DFT results

compound & space group & functional & square root of the per-axis mean-square displacement (MSD) of Li at 298 K [angstrom] & square root of the per-axis mean-square displacement (MSD) of Eu at 298 K [angstrom] & square root of the per-axis mean-square displacement (MSD) of H at 298 K [angstrom] \\
\hline
cubic EuLiH3 & No. 221 & r2SCAN meta-GGA & 0.100 & 0.092 & 0.163 \\